Computed values

Q: What does HSE06+BSE give for chalcopyrite-type CuPN₂ (under uniaxial strain of +2.4% in the [001] direction)?
A: The refractive index n at 589 nm with electron-hole interaction is 2.427.

Task: estimate the HSE06+BSE result for CaMg₂S₃ (space group No. 164).
Answer: refractive index n at 589 nm with electron-hole interaction 2.448